First-principles data

We ran r2SCAN on rhombohedral Sn2O in R-3m and found that its cell volume V (hexagonal axes) is 286.5 Å³ and its number of formula units Z is 3.
When Cs4SnS4 in P-43m is calculated with revPBE, the conventional cell volume is 396.3 Å³ and the number of formula units Z is 1.
When NaCl-type lithium iodide is calculated with PBE, the conventional cell volume (8 atoms) is 218.2 Å³ and the volume per atom is 27.27 Å³.
We ran PBEsol on hexagonal VWN2 in P-62m and found that its unit cell volume is 111.1 Å³ and its number of atoms in the cell is 12.
We ran PBEsol on CaY2Te3Se in Pm and found that its unit cell volume is 219.7 Å³ and its number of formula units Z is 1.
When cubic CaBr2 (calcium dibromide) in Fm-3m is calculated with RPBE, the conventional cell volume is 389.6 Å³, the number of formula units Z is 4 and the volume per atom is 32.47 Å³.
When orthorhombic Ba2SrO3 in Immm is calculated with rigid-ion Morse (force field), the unit cell volume is 234.1 Å³ and the number of atoms in the cell is 12.
We ran r2SCAN+rVV10 on trigonal ZrV2O6F2 in P-3m1 and found that its volume of the conventional unit cell is 164.3 Å³ and its number of formula units Z is 1.
We ran PW91 on cubic Ba2PbHfO6 in Fm-3m and found that its conventional cell volume is 629.1 Å³ and its number of atoms in the cell is 40.
We ran HSE06+D3 on rhombohedral BaPb2I6 in R-3m and found that its volume of the conventional unit cell (hexagonal axes, 27 atoms) is 1157 Å³.
When triclinic As5P3 in P1 is calculated with rVV10, the unit cell volume (8 atoms) is 184.9 Å³.
We ran PBE on trigonal GeSi5 in P3m1 and found that its volume of the unit cell (Z = 1) is 125.6 Å³.